Computed values

SCAN predicts that CsCl-type IrLu has a net moment m per formula unit of 0.00 μ_B.